Crystal & Symmetry & Functional & Energy above hull [meV/atom] & Cohesive energy [eV/atom] & States at Fermi level [per eV per atom] & Unenhanced Sommerfeld coefficient [mJ/(mol K²)] & Density [g/cm³] & Formation energy with spin-orbit coupling [eV/atom] \\
\hline
AgScSe$_{4}$Sn & Imma & r2SCAN+rVV10 & 20 & 4.00 & 0.019 & 0.28 & 5.51 & -0.902 \\